First-principles data

crystal, space group, functional, result
Ca2LiGe3Al4, P-4m2, MACE-MPA-0 (machine-learned potential), unit-cell volume 201.7 Å³; number of formula units Z 1; volume per atom 20.17 Å³
K3Zn2F7, I4/mmm, optB88-vdW, cell volume 357.2 Å³; number of atoms in the cell 24